Calculated properties

compound	symmetry	method	total magnetic moment [μB/formula unit]
TaIr2	Pnma, no. 62	r2SCAN	0.00